When Al4AuCa2Zn3 [P-4m2, no. 115] is calculated with DFT (r2SCAN), the states at the Fermi level per eV per atom of its element (Ca 3d) is 0.38, the states at the Fermi level per eV per atom of its element (Au 5d) is 0.10, the states at the Fermi level per eV per atom of its element (Zn 3d) is 0.011 and the states at the Fermi level per eV per atom of its element (Al 3p) is 0.45.
When B4Ta3W [Pm, no. 6] is calculated with DFT (r2SCAN), the states at the Fermi level per eV per atom of its element (Ta 5d) is 0.39, the states at the Fermi level per eV per atom of its element (W 5d) is 0.47 and the states at the Fermi level per eV per atom of its element (B 2p) is 0.074.
We ran DFT (r2SCAN) on Pd8Al2Se [C2/m] and found that its states at the Fermi level per eV per atom of its element (Pd 4d) is 0.29, its states at the Fermi level per eV per atom of its element (Al 3p) is 0.35 and its states at the Fermi level per eV per atom of its element (Se 4p) is 0.48.
We ran DFT (r2SCAN) on ordered Ta0.5Nb0.5Mn [P4/mmm, no. 123] and found that its states at the Fermi level per eV per atom of its element (Ta 5d) is 0.14, its states at the Fermi level per eV per atom of its element (Nb 4d) is 0.18 and its states at the Fermi level per eV per atom of its element (Mn 3d) is 0.25.
When Mg3Pd12Sc [P4/mmm, no. 123] is calculated with DFT (r2SCAN), the states at the Fermi level per eV per atom of its element (Sc 3d) is 0.47 and the states at the Fermi level per eV per atom of its element (Pd 4d) is 0.87.
When Au5InSr12 [Immm, no. 71] is calculated with DFT (r2SCAN), the states at the Fermi level per eV per atom of its element (Sr 4d) is 0.74, the states at the Fermi level per eV per atom of its element (Au 5d) is 0.034, the states at the Fermi level per eV per atom of its element (In 5s) is 0.008 and the states at the Fermi level per eV per atom of its element (In 5p) is 1.32.
We ran DFT (r2SCAN) on ZrPt2In7 [I4/mmm] and found that its states at the Fermi level per eV per atom of its element (Zr 4d) is 0.78, its states at the Fermi level per eV per atom of its element (Pt 5d) is 0.12, its states at the Fermi level per eV per atom of its element (In 5s) is 0.058 and its states at the Fermi level per eV per atom of its element (In 5p) is 0.18.
We ran DFT (r2SCAN) on CNi2SiY2 [Immm, no. 71] and found that its states at the Fermi level per eV per atom of its element (Y 4d) is 1.10, its states at the Fermi level per eV per atom of its element (Ni 3d) is 0.64, its states at the Fermi level per eV per atom of its element (Si 3p) is 0.38 and its states at the Fermi level per eV per atom of its element (C 2p) is 0.40.
We ran DFT (r2SCAN) on AuNi2PdSc4 [R-3m, no. 166] and found that its states at the Fermi level per eV per atom of its element (Sc 3d) is 0.59, its states at the Fermi level per eV per atom of its element (Ni 3d) is 0.43, its states at the Fermi level per eV per atom of its element (Pd 4d) is 0.18 and its states at the Fermi level per eV per atom of its element (Au 5d) is 0.090.
We ran DFT (r2SCAN) on Au5Cu6Sb [Immm, no. 71] and found that its states at the Fermi level per eV per atom of its element (Cu 3d) is 0.10, its states at the Fermi level per eV per atom of its element (Au 5d) is 0.080, its states at the Fermi level per eV per atom of its element (Sb 5s) is 0.077 and its states at the Fermi level per eV per atom of its element (Sb 5p) is 0.46.
We ran r2SCAN+rVV10 on BiGaY2 [Cmcm, no. 63] and found that its states at the Fermi level per eV per atom of its element (Y 4d) is 0.53, its states at the Fermi level per eV per atom of its element (Ga 4s) is 0.004, its states at the Fermi level per eV per atom of its element (Ga 4p) is 0.17, its states at the Fermi level per eV per atom of its element (Bi 6s) is 0.001 and its states at the Fermi level per eV per atom of its element (Bi 6p) is 0.091.
We ran r2SCAN+rVV10 on Nb3WSe8 [Cm] and found that its states at the Fermi level per eV per atom of its element (Nb 4d) is 0.39, its states at the Fermi level per eV per atom of its element (W 5d) is 0.58 and its states at the Fermi level per eV per atom of its element (Se 4p) is 0.071.
We ran DFT (r2SCAN) on CoFeP2 [P21/m, no. 11] and found that its states at the Fermi level per eV per atom of its element (Fe 3d) is 0.44, its states at the Fermi level per eV per atom of its element (Co 3d) is 0.25 and its states at the Fermi level per eV per atom of its element (P 3p) is 0.079.
When Fe2TiZn [P4/mmm, no. 123] is calculated with DFT (r2SCAN), the states at the Fermi level per eV per atom of its element (Ti 3d) is 0.59, the states at the Fermi level per eV per atom of its element (Fe 3d) is 0.56 and the states at the Fermi level per eV per atom of its element (Zn 3d) is 0.020.
We ran r2SCAN+rVV10 on ordered In1.75Ga0.25Bi [C2/m, no. 12] and found that its states at the Fermi level per eV per atom of its element (In 5s) is 0.13, its states at the Fermi level per eV per atom of its element (In 5p) is 0.26, its states at the Fermi level per eV per atom of its element (Ga 4s) is 0.052, its states at the Fermi level per eV per atom of its element (Ga 4p) is 0.45, its states at the Fermi level per eV per atom of its element (Bi 6s) is 0.051 and its states at the Fermi level per eV per atom of its element (Bi 6p) is 0.37.
When As2GaHf6 [P-62m, no. 189] is calculated with DFT (r2SCAN), the states at the Fermi level per eV per atom of its element (Hf 5d) is 0.32, the states at the Fermi level per eV per atom of its element (Ga 4s) is 0.006, the states at the Fermi level per eV per atom of its element (Ga 4p) is 0.036, the states at the Fermi level per eV per atom of its element (As 4s) is 0.002 and the states at the Fermi level per eV per atom of its element (As 4p) is 0.030.
We ran DFT (r2SCAN) on Co3Ni4Pt2 [C2/m, no. 12] and found that its states at the Fermi level per eV per atom of its element (Co 3d) is 0.96, its states at the Fermi level per eV per atom of its element (Ni 3d) is 0.81 and its states at the Fermi level per eV per atom of its element (Pt 5d) is 0.44.
When Hf2PdAl2 [P4/mbm] is calculated with DFT (r2SCAN), the states at the Fermi level per eV per atom of its element (Hf 5d) is 0.51, the states at the Fermi level per eV per atom of its element (Pd 4d) is 0.097 and the states at the Fermi level per eV per atom of its element (Al 3p) is 0.22.
We ran r2SCAN+U on Fe2O9Sr3Tc [C2/m, no. 12] and found that its states at the Fermi level per eV per atom of its element (Sr 4d) is 0.032, its states at the Fermi level per eV per atom of its element (Fe 3d) is 0.068, its states at the Fermi level per eV per atom of its element (Tc 4d) is 1.50 and its states at the Fermi level per eV per atom of its element (O 2p) is 0.14.
When Bi3La6SeTe2 [C2/m, no. 12] is calculated with r2SCAN+rVV10, the states at the Fermi level per eV per atom of its element (Se 4p) is 0.043.
We ran DFT (r2SCAN) on Al6Ba2CuPd [R-3m, no. 166] and found that its states at the Fermi level per eV per atom of its element (Ba 5d) is 0.32, its states at the Fermi level per eV per atom of its element (Pd 4d) is 0.090, its states at the Fermi level per eV per atom of its element (Cu 3d) is 0.094 and its states at the Fermi level per eV per atom of its element (Al 3p) is 0.21.
When MnMoPt6 [P4/mmm, no. 123] is calculated with DFT (r2SCAN), the states at the Fermi level per eV per atom of its element (Mo 4d) is 0.90, the states at the Fermi level per eV per atom of its element (Mn 3d) is 0.063 and the states at the Fermi level per eV per atom of its element (Pt 5d) is 0.52.
We ran DFT (r2SCAN) on Mg4Ru4Y5 [I4/m, no. 87] and found that its states at the Fermi level per eV per atom of its element (Y 4d) is 0.37 and its states at the Fermi level per eV per atom of its element (Ru 4d) is 0.42.
We ran DFT (r2SCAN) on CmFe2AsN [Cmcm, no. 63] and found that its states at the Fermi level per eV per atom of its element (Cm 6d) is 0.20, its states at the Fermi level per eV per atom of its element (Cm 5f) is 0.14, its states at the Fermi level per eV per atom of its element (Fe 3d) is 0.67, its states at the Fermi level per eV per atom of its element (As 4s) is 0.010, its states at the Fermi level per eV per atom of its element (As 4p) is 0.092 and its states at the Fermi level per eV per atom of its element (N 2p) is 0.083.